| formula | space group | case | method | MLIP harmonic CV(298 K) [J/(mol K)] | observed |
|---|---|---|---|---|---|
| Cr1 Fe2 Ge2 Sn1 | Cmmm, orthorhombic | - | a learned potential, harmonic, at constant volume, on a structure that the potential relaxed and DFT didn't | 138.0 | - |
| alpha-lithium metaaluminate (LiAlO2) | - | - | a learned potential, harmonic, at constant volume, on a structure that the potential relaxed and DFT didn't | 66.0 | heat capacity 67.83 J/(mol K) (α, 298.15 K) |
| O18 Pr4 Rh5 Sc3 | P2_1/c, monoclinic | - | a learned potential, harmonic, at constant volume, on a structure that the potential relaxed and DFT didn't | 573 | - |
| O8 Pb2 Si3 | I-43m, cubic | - | a learned potential, harmonic, at constant volume, on a structure that the potential relaxed and DFT didn't | 222 | - |
| As1 B3 Ca3 H12 | P-43m, cubic | - | a learned potential, harmonic, at constant volume, on a structure that the potential relaxed and DFT didn't | 230 | - |
| B2 Be6 O9 | P1, triclinic | - | a learned potential, harmonic, at constant volume, on a structure that the potential relaxed and DFT didn't | 199 | - |
| I3 K2 Na1 O9 | P3c1, trigonal | element: K | a learned potential, harmonic, at constant volume, on a structure that the potential relaxed and DFT didn't | 302 | - |
| Zn3(PO4)2 | P21/c | element: Zn | a learned potential, harmonic, at constant volume, on a structure that the potential relaxed and DFT didn't | 218 | Zn3(PO4)2 (phase not stated): heat capacity 234.1 J/(mol K) (298 K) |
| Cd1 Cs1 P1 | P4/nmm, tetragonal | - | a learned potential, harmonic, at constant volume, on a structure that the potential relaxed and DFT didn't | 72.0 | - |
| KNaLi2S2O8 | P3 | - | a learned potential, harmonic, at constant volume, on a structure that the potential relaxed and DFT didn't | 238 | - |
| Li1 S8 Sb5 | P-1, triclinic | - | a learned potential, harmonic, at constant volume, on a structure that the potential relaxed and DFT didn't | 322 | - |
| Cs1 Ni2 Sb2 | C2/m, monoclinic | - | a learned potential, harmonic, at constant volume, on a structure that the potential relaxed and DFT didn't | 119.5 | - |
| B3 K1 Na2 O6 | Cc, monoclinic | element: Na | a learned potential, harmonic, at constant volume, on a structure that the potential relaxed and DFT didn't | 193 | - |
| NaAuF4 | I4/mcm | element: Na | a learned potential, harmonic, at constant volume, on a structure that the potential relaxed and DFT didn't | 126.0 | - |
| F4 Sr1 Tl2 | I4/mmm, tetragonal | - | a learned potential, harmonic, at constant volume, on a structure that the potential relaxed and DFT didn't | 163.1 | - |
| ScGeH | Cmcm | element: H | a learned potential, harmonic, at constant volume, on a structure that the potential relaxed and DFT didn't | 52.8 | - |
| Cu4 Sn2 Sr1 | I4/mcm, tetragonal | element: Sn | PET-MAD, harmonic, at constant volume, on a structure that the potential relaxed and DFT didn't | 168.7 | - |
| K1 Na2 O4 P1 | I-42m, tetragonal | element: Na | PET-MAD, harmonic, at constant volume, on a structure that the potential relaxed and DFT didn't | 149.6 | - |
| La1 N4 Os2 Sr1 | P4/mmm, tetragonal | - | a learned potential, harmonic, at constant volume, on a structure that the potential relaxed and DFT didn't | 155.2 | - |
| HfSiS | P4/nmm | element: Si | a learned potential, harmonic, at constant volume, on a structure that the potential relaxed and DFT didn't | 65.4 | - |
| K5GdO4 | Pmmn | - | a learned potential, harmonic, at constant volume, on a structure that the potential relaxed and DFT didn't | 226 | - |
| Ge2 Mo1 Ti1 Zr2 | Immm, orthorhombic | - | a learned potential, harmonic, at constant volume, on a structure that the potential relaxed and DFT didn't | 138.0 | - |
| Cu1 S5 Sn1 Ta1 | P2_1/m, monoclinic | - | PET-MAD, harmonic, at constant volume, on a structure that the potential relaxed and DFT didn't | 180.8 | - |
| KNbW2Se6 | P-62m | - | PET-MAD, harmonic, at constant volume, on a structure that the potential relaxed and DFT didn't | 233 | - |
| Be1 F5 Li1 Na2 | P4/nmm, tetragonal | element: Li | a learned potential, harmonic, at constant volume, on a structure that the potential relaxed and DFT didn't | 178.2 | - |
| Al3 Au3 Os2 | P4/mmm, tetragonal | - | a learned potential, harmonic, at constant volume, on a structure that the potential relaxed and DFT didn't | 184.0 | - |
| Gd1 H4 Ir2 Mg1 | Amm2, orthorhombic | element: H | a learned potential, harmonic, at constant volume, on a structure that the potential relaxed and DFT didn't | 120.8 | - |
| H3 Mo1 Ti1 | P4/nmm, tetragonal | element: H | a learned potential, harmonic, at constant volume, on a structure that the potential relaxed and DFT didn't | 52.0 | - |
| Cu1 S1 Tl1 | P4/nmm, tetragonal | element: Cu | a learned potential, harmonic, at constant volume, on a structure that the potential relaxed and DFT didn't | 72.0 | - |
| F5 H4 N1 O1 | C2, monoclinic | - | a learned potential, harmonic, at constant volume, on a structure that the potential relaxed and DFT didn't | 173 | - |
| ordered CsSn0.5Ge0.5Br3 | P2_1/m, monoclinic | - | a learned potential, harmonic, at constant volume, on a structure that the potential relaxed and DFT didn't | 122.5 | - |
| calcium pentafluoroaluminate (CaAlF5) | Pnma, orthorhombic | - | a learned potential, harmonic, at constant volume, on a structure that the potential relaxed and DFT didn't | 137.9 | - |